r2SCAN gives orthorhombic HfZr2O (Pnna) a cell volume V of 284.8 Å³, a number of atoms in the cell of 16 and a volume per atom of 17.80 Å³. r²SCAN+rVV10 gives monoclinic KTaF6 (P2/c) a unit cell volume (Z = 2) of 241.4 Å³. PBEsol predicts that hexagonal SrZnSi (P63/mmc) has a volume of the conventional unit cell of 138.6 Å³ and a number of formula units Z of 2. r2SCAN gives trigonal Ni2BeSi2 (P3m1) a volume of the unit cell of 56.70 Å³ and a number of atoms in the cell of 5. PBEsol gives tetragonal SbO2 (I41/amd) a volume of the conventional unit cell (12 atoms) of 185.0 Å³. PBEsol predicts that tetragonal Rb2CsNbO4 (I-4) has a unit cell volume of 396.1 Å³ and a number of formula units Z of 2. r2SCAN gives Ta2FeCAs (Cmcm) a unit cell volume of 275.0 Å³ and a number of formula units Z of 4. r2SCAN gives tetragonal LiK3S2 (P-4m2) a unit cell volume of 179.6 Å³ and a number of formula units Z of 1. PET-MAD-S 1.6 (machine-learned potential) gives tetragonal NaRbK2OI2 (I4mm) a unit cell volume (14 atoms) of 479.1 Å³. r2SCAN predicts that tetragonal Nd2O3 (P4/mbm) has a cell volume V (Z = 2) of 144.4 Å³. SCAN+rVV10 gives trigonal Tl2S (P-3m1) a volume of the unit cell (Z = 1) of 89.92 Å³. MACE-MPA-0 (machine-learned potential) predicts that tetragonal SrMgTi2O6 (I4mm) has a volume of the unit cell (20 atoms) of 276.0 Å³.